First-principles data

formula & space group & measured & functional & result \\
\hline
Nb$_{4}$GaC$_{2}$Sb & P$\bar{6}$m2, No. 187 & - & r²SCAN & energy above hull 53 meV/atom; cohesive energy 6.31 eV/atom; states at Fermi level 0.34 per eV per atom; unenhanced Sommerfeld coefficient 6.32 mJ/(mol K²); density 8.02 g/cm³; formation energy with spin-orbit coupling -0.520 eV/atom \\
LaMgAg$_{2}$ & Amm2, No. 38 & - & r²SCAN & energy above hull 124 meV/atom; cohesive energy 3.00 eV/atom; states at Fermi level 0.84 per eV per atom; unenhanced Sommerfeld coefficient 7.92 mJ/(mol K²); density 6.34 g/cm³ \\
LaAg$_{2}$Al & Pnma, No. 62 & - & r²SCAN & energy above hull 43 meV/atom; cohesive energy 3.64 eV/atom; states at Fermi level 0.58 per eV per atom; unenhanced Sommerfeld coefficient 5.44 mJ/(mol K²); density 7.10 g/cm³ \\
ordered SnSe$_{0.2}$S$_{0.8}$ & C2/m, No. 12 & - & r2SCAN+rVV10 & energy above hull 84 meV/atom; cohesive energy 3.66 eV/atom; states at Fermi level 0.009 per eV per atom; unenhanced Sommerfeld coefficient 0.04 mJ/(mol K²); density 5.39 g/cm³; formation energy with spin-orbit coupling -0.418 eV/atom \\
HfVCr & Imma, No. 74 & - & r²SCAN & energy above hull 32 meV/atom; cohesive energy 4.81 eV/atom; states at Fermi level 1.44 per eV per atom; unenhanced Sommerfeld coefficient 10.20 mJ/(mol K²); density 9.75 g/cm³; formation energy with spin-orbit coupling 0.025 eV/atom \\
Ca$_{2}$Pt$_{3}$AgGe$_{4}$ & P$\bar{4}$m2, No. 115 & - & r²SCAN & energy above hull 39 meV/atom; cohesive energy 4.66 eV/atom; states at Fermi level 0.39 per eV per atom; unenhanced Sommerfeld coefficient 9.1 mJ/(mol K²); density 9.22 g/cm³; formation energy with spin-orbit coupling -0.689 eV/atom \\
V6MoRu & P4/mmm & - & r²SCAN & energy above hull 17 meV/atom; cohesive energy 5.20 eV/atom; states at Fermi level 0.93 per eV per atom; unenhanced Sommerfeld coefficient 17.60 mJ/(mol K²); density 7.76 g/cm³ \\
Ag$_{5}$Si$_{2}$Te$_{7}$ & C2, No. 5 & - & r2SCAN+rVV10 & energy above hull 19 meV/atom; cohesive energy 3.13 eV/atom; states at Fermi level 0.45 per eV per atom; unenhanced Sommerfeld coefficient 14.8 mJ/(mol K²); density 5.92 g/cm³; formation energy with spin-orbit coupling -0.059 eV/atom \\
MnFe2AuN & P4/mmm, no. 123 & - & r²SCAN & energy above hull 34 meV/atom; cohesive energy 4.37 eV/atom; states at Fermi level 0.36 per eV per atom; unenhanced Sommerfeld coefficient 4.25 mJ/(mol K²); density 10.38 g/cm³; formation energy with spin-orbit coupling -0.230 eV/atom \\
Hf$_{2}$ZrNiPd$_{3}$As$_{4}$ & Pm, No. 6 & - & r²SCAN & energy above hull 25 meV/atom; cohesive energy 5.10 eV/atom; states at Fermi level 0.10 per eV per atom; unenhanced Sommerfeld coefficient 2.5 mJ/(mol K²); density 9.74 g/cm³; formation energy with spin-orbit coupling -0.841 eV/atom \\
Sc$_{2}$CoPt & P4/mmm, No. 123 & - & r²SCAN & energy above hull 9 meV/atom; cohesive energy 5.46 eV/atom; states at Fermi level 0.38 per eV per atom; unenhanced Sommerfeld coefficient 3.56 mJ/(mol K²); density 8.56 g/cm³; formation energy with spin-orbit coupling -0.835 eV/atom \\
YNi3Al2 & P6/mmm & - & r²SCAN & energy above hull 0.0 meV/atom; cohesive energy 4.82 eV/atom; states at Fermi level 0.49 per eV per atom; unenhanced Sommerfeld coefficient 6.96 mJ/(mol K²); density 5.99 g/cm³ \\
Pd$_{8}$AsTe$_{2}$ & C2/m, No. 12 & - & r²SCAN & energy above hull 36 meV/atom; cohesive energy 3.95 eV/atom; states at Fermi level 0.37 per eV per atom; unenhanced Sommerfeld coefficient 9.7 mJ/(mol K²); density 10.59 g/cm³; formation energy with spin-orbit coupling -0.284 eV/atom \\
La$_{3}$RhSn$_{3}$Ge$_{2}$ & P$\bar{6}$2m, No. 189 & - & r²SCAN & energy above hull 77 meV/atom; cohesive energy 4.67 eV/atom; states at Fermi level 0.74 per eV per atom; unenhanced Sommerfeld coefficient 15.66 mJ/(mol K²); density 7.49 g/cm³; formation energy with spin-orbit coupling -0.803 eV/atom \\
PbZr$_{2}$O$_{2}$ & I4/mmm, No. 139 & - & r²SCAN & energy above hull 106 meV/atom; cohesive energy 6.25 eV/atom; states at Fermi level 0.48 per eV per atom; unenhanced Sommerfeld coefficient 5.60 mJ/(mol K²); density 8.58 g/cm³; formation energy with spin-orbit coupling -2.290 eV/atom \\
Ti$_{3}$AsSe$_{3}$ & P6$_{3}$/m, No. 176 & - & r²SCAN & energy above hull 0.0 meV/atom; cohesive energy 4.78 eV/atom; states at Fermi level 0.41 per eV per atom; unenhanced Sommerfeld coefficient 6.72 mJ/(mol K²); density 4.91 g/cm³ \\
Hf5Co2Ir & I4/mcm & - & r²SCAN & energy above hull 87 meV/atom; cohesive energy 6.47 eV/atom; states at Fermi level 0.75 per eV per atom; unenhanced Sommerfeld coefficient 14.08 mJ/(mol K²); density 13.95 g/cm³; formation energy with spin-orbit coupling -0.437 eV/atom \\
Co$_{2}$Ga & I4/mmm, No. 139 & - & r²SCAN & energy above hull 59 meV/atom; cohesive energy 4.16 eV/atom; states at Fermi level 0.69 per eV per atom; unenhanced Sommerfeld coefficient 4.86 mJ/(mol K²); density 8.85 g/cm³ \\
Ba$_{2}$TiNbO$_{6}$ & Fm$\bar{3}$m, No. 225 & - & r²SCAN & energy above hull 0.0 meV/atom; cohesive energy 6.50 eV/atom; states at Fermi level 0.23 per eV per atom; unenhanced Sommerfeld coefficient 5.4 mJ/(mol K²); density 6.40 g/cm³ \\
Ba$_{2}$AgZn$_{3}$Bi$_{4}$ & P$\bar{4}$m2, No. 115 & - & r2SCAN+rVV10 & energy above hull 54 meV/atom; cohesive energy 2.74 eV/atom; states at Fermi level 0.30 per eV per atom; unenhanced Sommerfeld coefficient 7.1 mJ/(mol K²); density 8.30 g/cm³; formation energy with spin-orbit coupling -0.435 eV/atom \\
Ta$_{5}$Mo$_{3}$ & P4/mmm, No. 123 & - & r²SCAN & energy above hull 0.0 meV/atom; cohesive energy 7.25 eV/atom; states at Fermi level 0.88 per eV per atom; unenhanced Sommerfeld coefficient 16.64 mJ/(mol K²); density 14.59 g/cm³; formation energy with spin-orbit coupling -0.178 eV/atom \\
TiNb$_{2}$Au & P4/mmm, No. 123 & - & r²SCAN & energy above hull 100 meV/atom; cohesive energy 5.39 eV/atom; states at Fermi level 1.00 per eV per atom; unenhanced Sommerfeld coefficient 9.48 mJ/(mol K²); density 10.34 g/cm³; formation energy with spin-orbit coupling -0.179 eV/atom \\
Ti3Fe2Ni & P4/mmm & - & r²SCAN & energy above hull 15 meV/atom; cohesive energy 4.94 eV/atom; states at Fermi level 0.62 per eV per atom; unenhanced Sommerfeld coefficient 8.76 mJ/(mol K²); density 6.54 g/cm³ \\
Y4PtGa12 & Im-3m & - & r²SCAN & energy above hull 0.0 meV/atom; cohesive energy 3.98 eV/atom; states at Fermi level 0.19 per eV per atom; unenhanced Sommerfeld coefficient 7.7 mJ/(mol K²); density 7.31 g/cm³; formation energy with spin-orbit coupling -0.669 eV/atom \\
Co$_{2}$Ni$_{4}$Cu & R$\bar{3}$m, No. 166 & - & r²SCAN & energy above hull 31 meV/atom; cohesive energy 4.55 eV/atom; states at Fermi level 0.91 per eV per atom; unenhanced Sommerfeld coefficient 14.91 mJ/(mol K²); density 9.23 g/cm³ \\
Sc$_{4}$GaSnN & Cmcm, No. 63 & - & r²SCAN & energy above hull 42 meV/atom; cohesive energy 4.95 eV/atom; states at Fermi level 0.10 per eV per atom; unenhanced Sommerfeld coefficient 1.61 mJ/(mol K²); density 4.63 g/cm³; formation energy with spin-orbit coupling -1.098 eV/atom \\
Mn2Pd5Ga & Pbam & - & r²SCAN & energy above hull 0.0 meV/atom; cohesive energy 4.30 eV/atom; states at Fermi level 0.23 per eV per atom; unenhanced Sommerfeld coefficient 4.40 mJ/(mol K²); density 10.04 g/cm³ \\
Y$_{3}$Mg$_{2}$C & Cmmm, No. 65 & - & r²SCAN & energy above hull 45 meV/atom; cohesive energy 4.12 eV/atom; states at Fermi level 0.63 per eV per atom; unenhanced Sommerfeld coefficient 8.88 mJ/(mol K²); density 3.64 g/cm³ \\
RhAl$_{4}$ & C2/c, No. 15 & - & r²SCAN & energy above hull 68 meV/atom; cohesive energy 4.46 eV/atom; states at Fermi level 0.22 per eV per atom; unenhanced Sommerfeld coefficient 2.65 mJ/(mol K²); density 4.39 g/cm³ \\
Y$_{2}$UAs$_{3}$ & I4/mmm, No. 139 & - & r²SCAN & energy above hull 11 meV/atom; cohesive energy 5.33 eV/atom; states at Fermi level 0.29 per eV per atom; unenhanced Sommerfeld coefficient 4.14 mJ/(mol K²); density 7.11 g/cm³; formation energy with spin-orbit coupling -1.608 eV/atom \\
Ca$_{4}$PtGa$_{3}$ & Pmm2, No. 25 & - & r²SCAN & energy above hull 27 meV/atom; cohesive energy 3.48 eV/atom; states at Fermi level 0.56 per eV per atom; unenhanced Sommerfeld coefficient 10.48 mJ/(mol K²); density 4.62 g/cm³; formation energy with spin-orbit coupling -0.657 eV/atom \\
NbO$_{2}$ & P2$_{1}$/c, No. 14 & NbO2 (I41/a): density 5.9 g/cm³ (single crystal, 293 K); NbO2 (tetragonal, I41/a): cohesive energy 6.9272 eV per atom (0 K) & r²SCAN & energy above hull 53 meV/atom; cohesive energy 6.78 eV/atom; states at Fermi level 0.07 per eV per atom; unenhanced Sommerfeld coefficient 0.51 mJ/(mol K²); density 6.37 g/cm³ \\